Calculated properties

HgIr2S4 [Fd-3m] by DFT-r2SCAN => volume 19.2 Å³ per atom
rhombohedral CaZrAl4 [R-3m] by DFT-r2SCAN => density 3.46 g/cm³, energy above competing phases 32 meV/atom, cohesive energy 4.14 eV/atom, states at Fermi level 0.49 per eV per atom
hexagonal NaVF3 [P6322] by r2SCAN+U => energy of formation -2.93 eV per atom
cubic CuAg2Sn [Fm-3m] by DFT (LDA) => volume 16.4 Å³ per atom